Computed values

vdW-DF-cx run on Cl2 H1 Li1 (R-3m, No. 166) finished: density ρ = 1.81 g/cc, ΔE vs. competing phases = 40 meV atom⁻¹